We ran r2SCAN+rVV10 shifted to the HSE06 gap on KAg2SbSe4 [I-42m] and found that its refractive index at 589 nm (across c) is 3.85 and its refractive index at 589 nm (along c) is 2.83.
We ran r2SCAN+rVV10 shifted to the HSE06 gap on KPb2BiCl8 [P2/m] and found that its refractive index at 589 nm (at 32° from c) is 2.00, its refractive index at 589 nm (along b) is 2.04 and its refractive index at 589 nm (at 32° from a) is 2.06.
We ran r2SCAN shifted to the HSE06 gap on CaSnN2 [I-42d] and found that its refractive index at 589 nm (across c) is 2.48 and its refractive index at 589 nm (along c) is 2.52.
When RbMnPuO6 [P312] is calculated with r2SCAN shifted to the HSE06 gap, the refractive index at 589 nm (across c) is 2.41 and the refractive index at 589 nm (along c) is 2.01.
We ran r2SCAN+rVV10 shifted to the HSE06 gap on C7H17NaO10 [P2_1] and found that its refractive index at 589 nm (at 21° from a) is 1.54, its refractive index at 589 nm (along b) is 1.56 and its refractive index at 589 nm (at 33° from c) is 1.57.
When Cs2MnSiS4 [Fddd] is calculated with r2SCAN+rVV10 shifted to the HSE06 gap, the refractive index at 589 nm (along a) is 2.05, the refractive index at 589 nm (along b) is 1.94 and the refractive index at 589 nm (along c) is 1.93.
We ran r2SCAN+rVV10 shifted to the HSE06 gap on C4H4F3LiO6S [P21/c] and found that its refractive index at 589 nm (at 54° from c) is 1.47, its refractive index at 589 nm (along b) is 1.53 and its refractive index at 589 nm (at 36° from a) is 1.54.
We ran r2SCAN+rVV10 shifted to the HSE06 gap on ZrGeTeSe3 [Cmc21] and found that its refractive index at 589 nm (along a) is 3.48, its refractive index at 589 nm (along b) is 3.50 and its refractive index at 589 nm (along c) is 3.72.
We ran r2SCAN+U shifted to the HSE06 gap on Sr4FeRh2O9 [P321] and found that its refractive index at 589 nm (across c) is 2.14 and its refractive index at 589 nm (along c) is 4.14.
When tin(II) carbonate [Pnma] is calculated with r2SCAN shifted to the HSE06 gap, the refractive index at 589 nm (along a) is 1.92, the refractive index at 589 nm (along b) is 2.06 and the refractive index at 589 nm (along c) is 2.10.
When Na2Ru2O7 [C2/m] is calculated with r2SCAN shifted to the HSE06 gap, the refractive index at 589 nm (at 27° from c) is 2.19, the refractive index at 589 nm (along b) is 2.25 and the refractive index at 589 nm (at 16° from a) is 3.46.
We ran r2SCAN shifted to the HSE06 gap on Cu4O3 [I41/amd] and found that its refractive index at 589 nm (across c) is 2.80 and its refractive index at 589 nm (along c) is 2.96.